First-principles data

EAM (force field) gives CoAgCu3 (space group I4mm) a unit cell volume (10 atoms) of 131.0 Å³.
PET-OMat-S (machine-learned potential) predicts that NbCo6Ge6 (space group P6/mmm) has a unit cell volume (13 atoms) of 170.0 Å³.
r2SCAN predicts that ScPt3In2 (space group Cmmm) has a unit cell volume (24 atoms) of 423.6 Å³ and a volume per atom of 17.65 Å³.
PBEsol predicts that K2MnCl4Br2 (space group I4/mmm) has a cell volume (18 atoms) of 469.0 Å³.
PBEsol predicts that Ba2Y2Ag2S2TeSe3 (space group Cm) has a unit-cell volume of 614.0 Å³, a number of formula units Z of 2 and a volume per atom of 25.58 Å³.
r2SCAN predicts that Na2AgPS4 (space group I-42m) has a unit-cell volume (16 atoms) of 331.4 Å³ and a volume per atom of 20.71 Å³.
r²SCAN0 gives NbAu2 (space group P6/mmm) a unit cell volume of 50.70 Å³ and a number of atoms in the cell of 3.
PBE predicts that SrCaCu (space group P63mc) has a conventional cell volume (Z = 2) of 212.8 Å³ and a volume per atom of 35.46 Å³.
vdW-DF-C09 predicts that Cu5S4Se (space group R3m) has a cell volume V (hexagonal axes) of 537.5 Å³ and a number of formula units Z of 3.
r2SCAN gives Sr2MgTeO6 (space group R-3) a unit cell volume (hexagonal axes) of 373.5 Å³ and a number of atoms in the cell of 30.
PBE gives K2Ag2GeSe4 (space group Fddd) a cell volume of 2102 Å³, a number of formula units Z of 8 and a volume per atom of 29.20 Å³.
LDA gives NiIn2 (space group Fm-3m) a unit cell volume of 222.8 Å³ and a number of atoms in the cell of 12.
PBEsol predicts that TaIrCo4 (space group F-43m) has a unit-cell volume of 285.5 Å³, a number of formula units Z of 4 and a volume per atom of 11.90 Å³.
PBEsol gives Y6LuGaO (space group F-43m) a unit cell volume (Z = 4) of 900.9 Å³.
PBE predicts that Cd4S2TeSe (space group Pm) has a cell volume V of 235.2 Å³ and a number of formula units Z of 1.
HSE06 predicts that CdZn4S5 (space group P3m1) has a cell volume V of 420.4 Å³, a number of atoms in the cell of 20 and a volume per atom of 21.02 Å³.
SevenNet-0 (machine-learned potential) predicts that Sr2OBr2 (space group Cmmm) has a volume of the conventional unit cell (Z = 2) of 275.3 Å³ and a volume per atom of 27.53 Å³.
PBE+rVV10L gives cinnabar-type HgO a volume of the unit cell of 102.6 Å³, a number of atoms in the cell of 6 and a volume per atom of 17.10 Å³.
r²SCAN+U+rVV10 predicts that Ni(NO3)2·2H2O (space group P21/c) has a cell volume (Z = 2) of 271.5 Å³.
SevenNet-0 (machine-learned potential) predicts that MgCd2Zn6 (space group C2/m) has a unit cell volume (18 atoms) of 324.3 Å³.
SevenNet-0 (machine-learned potential) predicts that CaAl2P2 (space group R-3m) has a unit cell volume (hexagonal axes) of 324.2 Å³, a number of formula units Z of 3 and a volume per atom of 21.61 Å³.
PBE predicts that omega-Ta (space group P6/mmm) has a unit-cell volume of 56.00 Å³ and a number of atoms in the cell of 3.
r2SCAN predicts that C40 TaGe2 (space group P6422) has a volume of the conventional unit cell (Z = 3) of 144.3 Å³.
PBEsol predicts that LaN2 (space group Immm) has a unit cell volume (6 atoms) of 90.48 Å³.